We ran DFT-r2SCAN on CaPt$_5$Ge$_2$ in Immm and found that its g(E$_F$) is 0.31 per eV per atom.
When the (112) surface of CaSn$_4$Te$_5$ in I4/mmm (terminated by half a layer of CaTe, with SnTe beneath, from the bulk band edges) is calculated with r²SCAN+rVV10, the surface electron affinity (EA) is 3.54 eV.
When CuMg(SeO$_3$)$_2$ in C2/m (evaluated at temperature T = 300 K) is calculated with DFT-r2SCAN, the frequency at 50% cumulative lattice thermal conductivity is 61 cm-1 and the frequency at 90% cumulative lattice thermal conductivity is 194 cm-1.
We ran DFT-r2SCAN on Ba$_2$PdAl$_2$ in R-3m and found that its EFG V$_{zz}$ (Ba) is -5.23 ×10²¹ V/m², its EFG asymmetry parameter η at the Ba site is 0.00, its absolute value of the nuclear quadrupole coupling constant of barium is 29.8 MHz, its highest Ba NQR frequency is 14.9 MHz, its EFG V$_{zz}$ (Pd) is 2.93 ×10²¹ V/m² and its EFG asymmetry parameter η at the Pd site is 0.00.
We ran r²SCAN with HSE06 band edges on a Zr substitutional on Pr in Na$_5$Pr$_4$Si$_4$O$_{16}$F in I-4 (under the most favorable growth conditions for the defect) (remark: further charges may be stable) and found that its formation energy at the VBM for charge state +1 is -3.40 eV, its formation energy at the VBM for charge state 0 is 1.91 eV and its formation energy at the VBM for charge state -1 is 8.55 eV.
When Cu on Be's site in Cu2BeSiSe4 in I-42m is calculated with r²SCAN with HSE06 band edges, the transition level ε(1−/0) measured from the VBM is 0.13 eV and the transition level ε(1−/0) measured down from the CBM is 1.57 eV.
We ran DFT-HSE06 on FrGdSe$_2$ in R-3m and found that its calculated bandgap is 2.60 eV.
We ran r²SCAN with HSE06 band edges on a Mg substitutional on Li in RbLiHfS$_3$ in Cmcm (under the most favorable growth conditions for the defect) (remark: further charges may be stable) and found that its formation energy at the VBM for charge state +1 is -1.70 eV and its formation energy at the VBM for charge state 0 is 0.80 eV.
We ran r²SCAN+U on rhodochrosite (manganese(II) carbonate) and found that its E_above_hull is 0.0 meV atom⁻¹ and its mass density is 3.70 g/cm3. Measurements on it find a density of 3.7 g/cm³ (hexagonal, 298 K).
When holes in LiNbO2 in R3m is calculated with r²SCAN + spin-orbit coupling, the Seebeck coefficient (1e+18 cm⁻³ doping, 300 K) is 457 μV K⁻¹, the Seebeck coefficient (1e+19 cm⁻³ doping, 300 K) is 263 μV K⁻¹, the Seebeck coefficient (1e+20 cm⁻³ doping, 300 K) is 99 μV K⁻¹ and the Seebeck coefficient (1e+21 cm⁻³ doping, 300 K) is 27 μV K⁻¹.
When NiPdCuGa in F-43m is calculated with DFT-r2SCAN, the Ni-3d N(E$_F$) per eV per Ni atom is 0.84, the Pd-4d N(E$_F$) per eV per Pd atom is 0.32, the Cu-3d N(E$_F$) per eV per Cu atom is 0.12, the Ga-4s N(E$_F$) per eV per Ga atom is 0.053 and the Ga-4p N(E$_F$) per eV per Ga atom is 0.46.
We ran the study of adsorption in HSE06 (starting from r²SCAN's structures) on the (001) surface of ScRh$_3$Sb in I4mm and found that its DFT-HSE06 adsorption energy of atomic hydrogen is -0.99 eV.
We ran DFT-r2SCAN on BaCa$_{14}$Mg in Amm2 and found that its E$_{coh}$ per atom is 2.04 eV/atom and its mass density is 1.75 g/cm3.
When Cu$_{12}$Zn$_3$Si in P4/mmm is calculated with DFT-r2SCAN, the EFG V$_{zz}$ (Si) is 0.08 ×10²¹ V/m² and the EFG asymmetry parameter η at the Si site is 0.00.
When a barium zirconate (110)/PbTi$_3$O$_7$(100) stack is calculated with r²SCAN+rVV10, the interface separation energy is 1.06 J/m^2, the shortest distance across the interface is 1.84 Å and the potential step due to the interface dipole is 0.25 eV.
We ran DFT-r2SCAN on the Ce-Pd-Sn compound CePd2Sn4 in Cmcm, #63 and found that its g(E$_F$) is 0.42 per eV per atom.
When MoRuP in P-62m is calculated with DFT-r2SCAN, the magnetic polarization J is 0.076 T and the DOS spin polarization at E$_F$ is -22 %.
When Tl$_3$Ga$_9$O$_2$S$_{13}$ in P-6 is calculated with DFT-r2SCAN, the E_above_hull is 7 meV atom⁻¹, the E$_{coh}$ per atom is 3.78 eV/atom, the mass density is 4.68 g/cm3 and the ΔE$_f$ with SOC is -0.945 eV/atom.
When DySCl in P2$_1$/c is calculated with Boltzmann equation in r²SCAN+rVV10, the Wigner coherence term as a fraction of the total lattice thermal conductivity at room temperature (r2SCAN, Boltzmann transport) is 6.00 %, the r2SCAN+rVV10 anisotropy ratio (max/min) of the lattice thermal conductivity at room temperature is 1.63, the vdW-corrected r2SCAN phonon thermal conductivity κ$_{ph}$ in the direction of poorest heat conduction at room temperature is 2.10 W m⁻¹ K⁻¹, the mean fractional phonon linewidth ⟨Γ/ω⟩ at room temperature from vdW-corrected r²SCAN is 2.1 % and the lattice thermal conductivity (κ$_{xx}$ + κ$_{yy}$ + κ$_{zz}$)/3 at room temperature (r2SCAN, BTE) is 2.90 W m⁻¹ K⁻¹.
We ran DFT-r2SCAN on Ir2ZrAl in P4/mmm and found that its imaginary part of the interband dielectric function at 0.5 eV is 16, its imaginary part of the interband dielectric function at 0.75 eV is 12, its imaginary part of the interband dielectric function at 1 eV is 7.3, its imaginary part of the interband dielectric function at 1.25 eV is 6.9, its imaginary part of the interband dielectric function at 1.5 eV is 11 and its imaginary part of the interband dielectric function at 2 eV is 15.
When orthorhombic yttrium ultraphosphate is calculated with DFT-r2SCAN, the Y 4d electron count per atom (filled states) is 1.1, the occupied Y 4d band center relative to the valence band maximum is -3.61 eV, the P 3p electron count per atom (filled states) is 1.1, the occupied P 3p band center relative to the valence band maximum is -5.89 eV, the O 2p electron count per atom (filled states) is 5.0 and the occupied O 2p band center relative to the valence band maximum is -2.97 eV.
When CaPdAu in Imma is calculated with DFT-r2SCAN, the bulk elastic modulus is 101 GPa.
When AgCu$_2$I$_4$ in P-42m (+2.4% isotropic strain within the (001) plane) is calculated with DFT-r2SCAN, the calculated bandgap is 0.00 eV.
We ran r²SCAN+rVV10 on pyrite-type magnesium ditelluride and found that its shear modulus of elasticity is 26.4 GPa, its Young modulus is 65.9 GPa, its Poisson's ratio is 0.25, its mass density is 5.31 g/cm3, its incompressibility K is 43.6 GPa and its A$_U$ is 0.02.
When UIr$_2$Ge$_2$ in I4/mmm (ε$_{biax}$ = +3% in the (001) plane, all other strains zero) is calculated with PBEsol+SOC (remark: not the ground state; doubtful), the magnetic moment per atom is 0.35 μB per atom.
When an iron diarsenide (101)/iron diselenide (101) stack is calculated with r²SCAN+rVV10, the interface separation energy is 2.34 J/m^2, the shortest distance across the interface is 2.30 Å and the potential step due to the interface dipole is 0.186 eV.
When Ca$_2$PdAu$_3$Al$_4$ in P-4m2 is calculated with DFT-r2SCAN, the reflectivity at 450 nm is 64 %, the reflectivity at 550 nm is 61 %, the reflectivity at 633 nm is 69 % and the reflectivity at 650 nm is 70 %.
We ran DFT-r2SCAN on SrMg$_3$Ir in Pm-3m and found that its density of states at the Fermi energy including spin-orbit interaction is 0.39 per eV per atom.
We ran DFT-r2SCAN on CsUPuO6 in Imma and found that its volume is 19.3 Å³ per atom.
When Sc$_4$SiC$_2$Sb in P-6m2 is calculated with DFT-r2SCAN, the absorption cross section per unit volume of a small sphere in water from 400 to 700 nm is 19 μm²/μm³ and the absorption cross section per unit volume of a small sphere in water from 700 to 1350 nm is 4.9 μm²/μm³.
We ran DFT-r2SCAN on Ni$_5$Al in Cmmm and found that its ρλ along the worst axis is 13.0 ×10⁻¹⁶ Ω m² and its spin polarisation of the current is 56 %.
When MgFe$_4$(PO$_4$)$_4$ in P-1 is calculated with r²SCAN+U, the average volume of magnesium atoms by Bader partitioning is 4.7 Å³, the average volume of iron atoms by Bader partitioning is 11.5 Å³, the average volume of phosphorus atoms by Bader partitioning is 2.8 Å³ and the average volume of oxygen atoms by Bader partitioning is 17.4 Å³.